Simulation summary

[HSE06 hybrid DFT] SrAcAlTiO₆ (space group F4̄3m): cell volume V = 463.2 Å³, number of atoms in the cell = 40
[DFT (PBE)] CdZnO₂ (space group P3m1): unit cell volume = 57.91 Å³, number of formula units Z = 1, volume per atom = 14.48 Å³
[r2SCAN meta-GGA] IrAu (space group Pm3̄m): unit cell volume (Z = 1) = 31.93 Å³, volume per atom = 15.97 Å³
[r2SCAN+rVV10] C₇H₆ClFO₃S (space group P2₁/c): unit cell volume (Z = 4) = 843.6 Å³
[HSE06 hybrid DFT] CsCl-type ZrRu: cell volume V (2 atoms) = 34.30 Å³, volume per atom = 17.15 Å³
[DFT (PBEsol)] AgTlTe₂ (space group C2/m): unit cell volume = 217.1 Å³, number of atoms in the cell = 8
[HSE06 hybrid DFT] AuSbSn (space group P4/nmm): unit cell volume = 147.3 Å³, number of formula units Z = 2, volume per atom = 24.56 Å³
[r2SCAN meta-GGA] HgAl₂SiO₆ (space group P2₁/c): unit cell volume = 434.0 Å³, number of formula units Z = 4
[r2SCAN meta-GGA] KCuUS3 (space group Cmcm): unit cell volume = 576.0 Å³, number of atoms in the cell = 24, volume per atom = 24.00 Å³
[r2SCAN meta-GGA] Tm7Ta8VC16 (space group P-1): unit-cell volume = 397.1 Å³, number of formula units Z = 1
[r2SCAN meta-GGA] Sr₂CaAl₂Ge₂ (space group Immm): unit cell volume (14 atoms) = 382.3 Å³
[DFT (PBEsol)] Ba₂Pd₆GaAs (space group R3̄m): unit cell volume (hexagonal axes, Z = 3) = 639.6 Å³
[r2SCAN+rVV10] HfPdAgIn (space group F4̄3m): volume of the conventional unit cell (Z = 4) = 287.0 Å³
[DFT (PBEsol)] MgAs₂ (space group I4₁22): unit cell volume (12 atoms) = 284.3 Å³
[DFT (PBE)] Hg₂SeTe (space group P3m1): unit cell volume = 135.7 Å³, number of atoms in the cell = 4
[DFT (PBE)] BaBeSi (space group P6₃/mmc): volume of the conventional unit cell (6 atoms) = 144.9 Å³
[Tersoff (force field)] α-quartz SiO₂ (space group P3₁21): unit cell volume (Z = 3) = 123.6 Å³
[r2SCAN meta-GGA] double perovskite Cs₂KInF₆: cell volume = 793.2 Å³, number of formula units Z = 4
[r2SCAN meta-GGA] ilmenite-type ZnSiO₃ (space group R3̄): unit cell volume (hexagonal axes, Z = 6) = 268.8 Å³
[HSE06 hybrid DFT] Ga₆NP₄As (space group R3): unit cell volume (hexagonal axes) = 680.9 Å³, number of formula units Z = 3
[SevenNet-0 (machine-learned potential)] HfTiN₂ (space group P6̄m2): unit-cell volume = 42.86 Å³, number of formula units Z = 1
[r2SCAN+rVV10] Ca₆Mg₂Cd (space group P6̄2m): conventional cell volume (9 atoms) = 315.7 Å³
[r2SCAN meta-GGA] Li₂ZrF₆ (space group P2₁/c): unit cell volume (Z = 4) = 380.5 Å³
[PET-MAD-S 1.6 (machine-learned potential)] Cs2GeCl6 (space group Fm-3m): unit cell volume = 1101 Å³, number of atoms in the cell = 36
[r2SCAN meta-GGA] AlCr4Se8 (space group F-43m): conventional cell volume = 1128 Å³, number of formula units Z = 4
[DFT (PBE)] Al₂PAs (space group P4̄m2): unit cell volume = 88.96 Å³, number of formula units Z = 1
[r2SCAN meta-GGA] MgZr₄Al₃C₅Bi₂ (space group P6̄m2): unit-cell volume = 246.0 Å³, number of atoms in the cell = 15, volume per atom = 16.40 Å³
[r2SCAN meta-GGA] CaCoNi₃B (space group P6/mmm): volume of the conventional unit cell = 150.2 Å³, number of formula units Z = 2, volume per atom = 12.52 Å³
[DFT (PBEsol)] PtNi₃ (space group Cmmm): unit cell volume (8 atoms) = 93.95 Å³
[r2SCAN meta-GGA] Ti₄P₃S (space group P3̄m1): conventional cell volume (Z = 1) = 122.8 Å³
[PET-OMat-S (machine-learned potential)] delafossite CuAlO₂ (space group R3̄m): cell volume (hexagonal axes) = 122.4 Å³, number of formula units Z = 3, volume per atom = 10.20 Å³
[r2SCAN meta-GGA] Mg₂Ti₃N₅ (space group R3̄m): unit cell volume (hexagonal axes, 30 atoms) = 291.0 Å³, volume per atom = 9.700 Å³